tin(II) sulfate (P-1); r²SCAN+rVV10; elastic stiffness constant C44 13.9 GPa; elastic stiffness constant C55 15.1 GPa; elastic stiffness constant C66 29.8 GPa; elastic stiffness constant C14 4.7 GPa; elastic stiffness constant C15 -6.0 GPa; elastic stiffness constant C16 0.6 GPa